DFT results

CuAg2Zn3 in C2/m by r2SCAN -> real permittivity ε′ at 633 nm -17, ε_2 at 633 nm 15
BaFeF6 in I4/mmm by r²SCAN+U -> electron effective mass 1.70 m0
Ta₂W₂O₁₁ in R-3m, No. 166, W 4f7/2 XPS peak by HSE06 -> binding energy relative to the valence band maximum 31.95 eV
Ca₃NBi in P6₃/mmc, No. 194, using the Ca₃NSb cell parameters by HSE06 -> mean NN distance 2.554 Å, ⟨d_NN⟩ (Bi site, 12-fold coordination) 3.556 Å
Mg2MnSc2S6 in C2/m, at 300 K by r2SCAN -> cubic anharmonic force as a percentage of the harmonic force at classical thermal displacements 19, four-phonon share of heat-carrying phonon scattering in per cent 12, coherences' conductivity κ_C as a percentage of total lattice thermal conductivity 13
HgGa2SnAs4 in I-42m by PBEsol -> mean atomic volume 25 Å³/atom
La₂Ag₅Ga₃ in Ibam, No. 72 by r2SCAN -> n(Ga 4s) per atom summed over filled states 1.3, gallium 4s band centre (filled states only, Fermi level at zero) -6.37 eV, n(Ga 4p) per atom summed over filled states 2.5, gallium 4p band centre (filled states only, Fermi level at zero) -2.27 eV
CsBa11Th4Au24Zn8 in Cmmm by r2SCAN -> mean atomic volume 27 Å³/atom
Hg₂ZnSeTe₂ in Imm2, No. 44 by r2SCAN -> mean atomic volume 31 Å³/atom
HgCdSeS(010) in Cc, No. 9 by r2SCAN -> surface energy 0.3 J m-2
CuCd₂GaSe₄ in I-42m, No. 121, calculated at 300 K by r²SCAN+rVV10 -> lattice thermal conductivity (κ_l) along [100] 3.9 W m-1 K-1, lattice thermal conductivity κ_l in the b direction 3.9 W m-1 K-1, lattice thermal conductivity along [001] 3.3 W m-1 K-1
Ge₄SSeTe₂ in R3m, No. 160 by PET-OMat-S (machine-learned potential) -> lowest q = 0 optical phonon frequency ν_opt (minus sign if imaginary) 29.59 1/cm
FeRhAl2 in P4/mmm by r2SCAN (remark: metallic, and in good metals electrons carry most of the heat) -> Pugh's ductility index (B/G) 1.65, v_l 6.59 km/s, transverse acoustic velocity 3.82 km/s, mean sound speed 4.24 km/s, characteristic Debye temperature Θ 537 K, glass limit of κ_lat 1.4 W m-1 K-1
LaMgNi2P2 in P-3m1 by r2SCAN -> elastic stiffness C11 235 GPa, elastic stiffness C12 76.3 GPa, elastic stiffness C13 92.1 GPa, elastic stiffness C33 109 GPa, elastic stiffness C44 66.9 GPa, elastic stiffness C14 29.2 GPa
Ba3Y2O6 in I4/mmm, self-trapped hole by r2SCAN -> self-trapping energy 0.44 eV, height of the level above the top of the valence band 1.38 eV, energy cost of the lattice distortion 0.94 eV, barrier height for site-to-site hopping 0.04 eV
Rb3CeY3Se8 in R-3m by r²SCAN+rVV10 -> n(Rb 4p) per atom summed over filled states 6.0, occupied Rb 4p band center relative to the valence band maximum -10.28 eV, n(Ce 5d) per atom summed over filled states 2.1, n(Ce 4f) per atom summed over filled states 1.0, occupied Ce 4f band center relative to the valence band maximum -0.54 eV, n(Y 4d) per atom summed over filled states 1.7
CsCuHfS₃ in P2₁/m, No. 11 by r2SCAN -> mean atomic volume 25 Å³/atom
Pt₂GaGe in Pmmn, No. 59 by r2SCAN -> DOS at the Fermi level (SOC included) 0.33 per eV per atom
Li₃WF₇ in R3m, No. 160 by HSE06 -> maximum absolute local magnetic moment on W (atomic-sphere integration) 0.95 Bohr magnetons
Sc₄InAl₃N₈ in R3m, No. 160 by PET-MAD-S 1.6 (machine-learned potential) -> mean atomic volume 10 Å³/atom
Zr₄C₃O in Cmmm, No. 65 by r2SCAN -> superconducting gap Δ 0.096 meV, superconducting London penetration depth 48 nm, coherence length 1100 nm, renormalized Sommerfeld coefficient γ_0(1 + λ_ep) 5.9 mJ/(K² mol of formula units), total density of states at E_F (spin up + spin down) 0.22 per eV per atom, plasma frequency 4.9 eV
C₁₃HF₉N₂ in P-1, No. 2 by r²SCAN with spin–orbit coupling -> r2SCAN band gap with spin-orbit coupling 3.22 eV
Fe₄CoAl₅ in P4/m, No. 83 by r2SCAN -> theoretical electronic band gap 0.0 eV
CaFe₂Sb₂(PO₄)₆ in R-3, No. 148 by r²SCAN+U -> mean atomic volume 13 Å³/atom
Mg2RuGa3 in R-3m by r2SCAN -> mean atomic volume 16 Å³/atom
HfFeSi₂ in Immm, No. 71 by r2SCAN -> E_form -0.6 eV atom⁻¹
TiCrFe in Amm2, No. 38 by r2SCAN -> mean atomic volume 13 Å³/atom
Nd2Cu(SO4)2(TeO3)2 in P-1, at 600 K by r2SCAN -> isochoric heat capacity Cv 2.61 MJ/(m³ K)
NiPdPt in Cmcm, No. 63 by HSE06 -> theoretical electronic band gap 0.0 eV
CuPdTe₂ in C2/m, No. 12 by r2SCAN -> reflectivity at 450 nm 40 %, reflectivity at 550 nm 57 %, reflectivity at 633 nm 63 %, reflectivity at 650 nm 63 %
SnGeSe₄ in P-42c, No. 112 by r²SCAN+rVV10 -> electron mass m* in the basal (ab) plane 0.20 m0, m_e* along c 0.19 m0
C₇H₅Br₂NS in P2₁/c, No. 14 by r²SCAN+rVV10 -> E_hull 305 meV per atom, E_coh 4.73 eV atom⁻¹, density 2.26 g/cm³